Computed values

C12H8BrCuN2 [P-1]
functional: r²SCAN+rVV10 shifted to the HSE06 gap
n (λ = 589 nm, E at 55° to b): 1.76
n (λ = 589 nm, E at 38° to b): 2.11
refractive index n for 589 nm light polarised at 47° to the c axis: 2.45

Ti$_4$SiC$_3$ [Pm-3m]
functional: DFT-PBEsol
mean density of states in a window of roughly ±0.4 eV centred on E$_F$: 0.205 states/eV per atom
Hill-averaged shear modulus G$_H$: 124.7 GPa
Young's modulus E in the Hill approximation: 311.4 GPa
Γ-point frequency of the computational cell's topmost phonon branch: 643.6 1/cm
energy of mixing ΔE$_{mix}$ (reference states: TiC and TiSi, both in space group Fm-3m): 367.3 meV per atom
isotropic Poisson ratio (VRH): 0.248

Sr(111)/B-terminated ReB$_2$(0001)
functional: r²SCAN+rVV10
interfacial cleavage energy: 2.37 J/m²
metal–substrate work of adhesion W$_a$ (not exceeding 2σ_metal): 0.86 J/m²
angle of contact: 0 °
equilibrium interface separation d$_{eq}$: 2.22 Å

Fe$_2$Ni$_8$Rh [C2/m]
functional: DFT-r2SCAN
logarithmic volume derivative of the magnetic moment: 0.55
bulk modulus of elasticity: 214 GPa

TlCaUCl6 [P-31c]
functional: r²SCAN+U
electron DOS mass m$_{de}$: 3.7 m_0
conduction band effective density of states N$_c$ at room temperature: 1.8e+20 cm⁻³
ΔE to next CB (same spin): 0.00 eV
E$_{CBM}$(opposite spin) − E$_{CBM}$: 0.33 eV
hole density-of-states effective mass: 35 m_0
valence-band effective DOS at room temperature: 5.2e+21 cm⁻³

Mo$_2$O$_3$ (dimolybdenum trioxide) [Fddd]
functional: r²SCAN+U
computed lowest direct bandgap: 3.35 eV

Nb$_8$In [I4/mmm], (301) surface
functional: DFT-r2SCAN
surface formation energy: 2.12 J/m²

zinc-blende manganese monotelluride, (110) surface
functional: r²SCAN+rVV10
surface formation energy: 0.51 J/m²

NaNb3Cl8 [R-3m]
functional: DFT-r2SCAN
hull distance: 35 meV per atom
crystal binding energy relative to isolated atoms: 4.16 eV atom⁻¹
D$_{calc}$: 3.44 g/cc

NaBa2CuO4 [P4/mmm]
functional: DFT-r2SCAN
hull distance: 28 meV per atom
crystal binding energy relative to isolated atoms: 4.54 eV atom⁻¹
D$_{calc}$: 5.54 g/cc

Li$_2$TaVSe$_4$ [P-6m2]
functional: DFT-r2SCAN
vanadium electric field gradient (EFG) asymmetry parameter: 0.61
magnitude of the V quadrupole coupling constant: 3.95 MHz
highest nuclear quadrupole resonance frequency of vanadium: 0.815 MHz

SrNi$_2$F$_6$ [P-31m]
functional: r²SCAN+U
m$_h$ (∥ ab): 14 m_0
hole eff. mass (c direction): 24 m_0

TiRu$_3$C [Pm-3m], in the ZrRu$_3$C lattice
functional: DFT-r2SCAN
average nearest-neighbor distance: 2.205 Å
⟨d⟩ from the Ti site to its 12 NNs: 2.879 Å

K$_2$PtTe$_2$ [Immm]
functional: DFT-PBEsol
volume per atom: 31.8 A^3/atom

kappa-aluminum(III) oxide
functional: DFT-r2SCAN
max. longitudinal piezo coefficient e: 0.96 C m⁻²
maximum longitudinal piezoelectric strain coefficient: 3.3 pC/N
maximum shear piezoelectric response d$_{shear}$: 4.1 pC/N
unsigned hydrostatic piezo coefficient d$_h$: 1.1 pC/N
max. longitudinal piezo voltage constant g: 31.4 mV m/N
largest squared electromechanical coupling coefficient for thickness vibration: 2.3 %

Nb2(PO4)3 [C2/c]
functional: DFT-r2SCAN
intraband plasma frequency: 0.56 eV
v$_F$,rms: 1.06 ×10⁵ m/s
figure of merit ρ$_{0λ}$: 186 ×10⁻¹⁶ Ω m²
ħω_p,min: 0.18 eV
ħω_p (max): 0.88 eV
ρλ product along the best axis: 79.5 ×10⁻¹⁶ Ω m²

Mg$_4$CuAu [I422]
functional: DFT-r2SCAN
heat of formation: -0.29 eV atom⁻¹

Na$_3$CeY$_2$O$_6$ [C2/m]
functional: r²SCAN+U
energy separation between the spin-up and spin-down valence band maxima: 3.19 eV
spin splitting between the conduction band edges: 0.07 eV

Tl$_3$ScS$_3$ [P2$_1$/m]
functional: r²SCAN+rVV10
energy separation between the two highest valence bands: 0.37 eV

CaSnGeO$_5$ [C2/c]
functional: DFT-HSE06
computed lowest direct bandgap: 4.54 eV
computed electronic band gap E$_g$ with SOC included: 4.53 eV
computed E$_g$^dir (with SOC): 4.54 eV

RbNp$_2$Cl$_7$ [Cmmm]
functional: r²SCAN+rVV10
Np-projected spin moment magnitude from a calculation with spin-orbit coupling: 3.54 Bohr magnetons
total spin magnetization with SOC: 7.74 μB per formula unit

YSi3 [Cmcm]
functional: DFT-r2SCAN
volume per atom: 19.0 A^3/atom

K$_2$PbIn$_2$O$_6$ [C2/m]
functional: DFT-r2SCAN
D$_{calc}$: 5.74 g/cc
signed distance to the hull of all other phases (positive above): -11 meV per atom
crystal binding energy relative to isolated atoms: 4.00 eV atom⁻¹

Cs2PSe5 [P-1]
functional: r²SCAN+rVV10
Cs 5p PDOS per atom integrated over occupied states: 6.0
occupied Cs 5p band centre relative to the VBM: -7.77 eV
P 3p PDOS per atom integrated over occupied states: 3.0
Se 4p PDOS per atom integrated over occupied states: 4.5
occupied Se 4p band centre relative to the VBM: -2.05 eV